Computed values

Ce2CaRb3Se6 (space group C2/m) | r²SCAN+rVV10 | V/N 31.7 Å3/atom
Fe8B3C (space group P422) | r2SCAN meta-GGA | V/N 9.1 Å3/atom
Zn4Pt3Mn (space group I4/mmm) | r2SCAN meta-GGA | magnetization M 0.47 Bohr magnetons per atom
La4PAsBiSb (space group P2/m) | r²SCAN+SOC | density of states within about 0.2 eV of the Fermi energy 0.118 states/eV per atom
LaTiP2O8 (space group C2), calculated at 300 K | r²SCAN+U | phonon frequency below which 50% of the heat is carried for a grain size of 100 nm 80 cm⁻¹ | phonon frequency below which 90% of the heat is carried for a grain size of 100 nm 335 cm⁻¹
Ru0.267Pb0.733Te (space group Fm-3m), disordered solid solution | r²SCAN+rVV10 (remark: The cell didn't keep the structure that is given, since its atoms moved up to 1.6 Å from their sites and it was strained by 4%, so its values are those of a distorted form) | mixing enthalpy 55.6 meV/atom | mixing enthalpy interaction parameter 0.569 eV per shared site | mass density 8.49 g/cm3 | deviation from Vegard's law, (V − V_Vegard)/V_Vegard 0.9 %
Ag2VO6As (space group P-1), hole transport | r²SCAN + SOC (remark: The undoped crystal's own electrons and holes change the coefficient by 10 μV/K or more up to 10¹⁸ per cm³ at 900 K, and the second set's often at heavier doping and lower temperature too. Those values hang on the gap, and on giving electrons and holes the same relaxation time. r2SCAN usually makes a gap too narrow. HSE06 gives these bands a gap of 2.88 eV; The holes are so heavy that they may hop rather than move in bands, which the calculation assumes) | maximum power factor divided by relaxation time at 300 K 10 ×10¹⁰ W/(m K² s) | maximum power factor divided by relaxation time at 600 K 13 ×10¹⁰ W/(m K² s) | maximum power factor divided by relaxation time at 900 K 13 ×10¹⁰ W/(m K² s)
GeSi3O8 (space group P3_221) | r2SCAN meta-GGA (remark: signs depend on the cell's orientation) | ionic contribution to the electro-optic coefficient r11 -0.06 pm/V | ionic contribution to the electro-optic coefficient r41 -0.15 pm/V
α-Al2O3 (space group R-3c) | r2SCAN meta-GGA | theoretical minimum direct band gap 7.13 eV [expt.: band gap = 9.0 eV (α (corundum), approximate value)]
BaLaPd10 (space group Pmmm) | r2SCAN meta-GGA | elastic tensor component C44 34.4 GPa | elastic tensor component C55 47.4 GPa | elastic tensor component C66 52.3 GPa
In2Te2Se (space group I4_1md), CB electrons | HSE06 + SOC | maximum power factor divided by relaxation time at 300 K 11 ×10¹⁰ W/(m K² s) | maximum power factor divided by relaxation time at 600 K 26 ×10¹⁰ W/(m K² s) | maximum power factor divided by relaxation time at 900 K 37 ×10¹⁰ W/(m K² s)
SnCo2Br6 (space group I4mm) | HSE06 hybrid DFT | theoretical minimum direct band gap 3.04 eV
AlGaAs2(112) [P-4m2] [zincblende (110)]/Bi12GeO20(110) [I23] | r²SCAN+rVV10 with HSE06 band edges | Ev(AlGaAs2) - Ev(Bi12GeO20) 1.47 eV
BiPtZr6 (space group Pm-3) | r2SCAN meta-GGA | ε2^inter(3 eV) 9.2 | ε2^inter(5 eV) 8.0
LiVSe2 (space group R3m) | HSE06 hybrid DFT | lattice parameter along the a axis 3.375 Å | cell length c 20.12 Å | mass density 5.415 g/cm3 | average nearest-neighbor distance ⟨dNN⟩ 2.516 Å | closest atom–atom distance 2.481 Å
Fe2YSiC (space group Cmcm) | r²SCAN+rVV10 | mass density 5.94 g/cm3 | energy above the convex hull of competing phases -14 meV/atom | energy of cohesion 5.81 eV atom⁻¹ | density of states at the Fermi level 0.36 per eV per atom
HgCu2GeSeS3 (space group Cm), CB electrons | HSE06 + SOC | largest ratio of power factor to scattering time at 600 K with a thermopower of at least 100 μV/K in magnitude 3.8 ×10¹⁰ W/(m K² s) | largest ratio of power factor to scattering time at 900 K with a thermopower of at least 100 μV/K in magnitude 9.9 ×10¹⁰ W/(m K² s)
Nb8SrO14 (space group Pbam), calculated at 600 K | r2SCAN meta-GGA | lattice contribution to the thermal conductivity along a within one grain of size 100 nm 1.4 W/(m K) | intragrain lattice thermal conductivity along b for a grain size of 100 nm 1.6 W/(m K) | intragranular κ_lat along the c axis (grain size 100 nm) 2.4 W/(m K)
ReC2O2I2 (space group R-3) | r²SCAN+rVV10 | ab-plane effective electron mass 2.3 m_e
Pt2PdCo3 (space group Amm2), collinear AFM, moments changing sign from one (110) plane to the next | r2SCAN meta-GGA | magnetization M 0.00 Bohr magnetons per atom
Ba2Pt2GaSn3 (space group Cm) | r2SCAN meta-GGA | elastic tensor component C11 72.4 GPa | elastic tensor component C12 37.9 GPa | elastic tensor component C13 33.9 GPa | elastic tensor component C22 114 GPa | elastic tensor component C23 66.6 GPa | elastic tensor component C33 94.0 GPa
PdIrO4 (space group Cmmm) | DFT (PBEsol) | density of states within about 0.2 eV of the Fermi energy 0.674 states/eV per atom | spin polarization P close to the Fermi level 6.40 % | largest on-site spin moment 0.246 Bohr magnetons
Sc3IrO (space group Pm-3m) | r2SCAN meta-GGA | ΔEf -1.70 eV atom⁻¹
CrTiB2 (space group Amm2) | r2SCAN meta-GGA | elastic tensor component C44 212 GPa | elastic tensor component C55 218 GPa | elastic tensor component C66 266 GPa